When Ga4Te2SeS in P3m1 is calculated with PET-OMat-S+D3(BJ) (machine-learned potential), the cell volume V is 211.3 Å³ and the number of formula units Z is 1.